Calculated properties

AM05 run on CuAu-ordered Ga2PAs (space group P-4m2) finished: volume of the unit cell = 85.68 Å³, number of atoms in the cell = 4, volume per atom = 21.42 Å³
r²SCAN run on anti-ThCr2Si2-type Er2BiO2 (space group I4/mmm) finished: volume of the unit cell = 194.6 Å³, number of formula units Z = 2
EAM (force field) run on Pt7Ni (space group Fm-3m) finished: volume of the unit cell (Z = 4) = 463.0 Å³
SCAN run on PtPd5As (space group P4/mmm) finished: volume of the unit cell = 107.7 Å³, number of atoms in the cell = 7, volume per atom = 15.39 Å³
GGA-PBEsol run on Ti5Lu (space group P6/mmm) finished: volume of the unit cell = 115.3 Å³, number of formula units Z = 1
r²SCAN run on WCo3N5 (space group P3m1) finished: volume of the unit cell = 94.14 Å³, number of formula units Z = 1, volume per atom = 10.46 Å³
GGA-PBE run on CsAuCuCl3 (space group Ama2) finished: volume of the unit cell (Z = 4) = 767.3 Å³
r²SCAN run on MoWTa (space group P4/nmm) finished: volume of the unit cell = 98.28 Å³, number of atoms in the cell = 6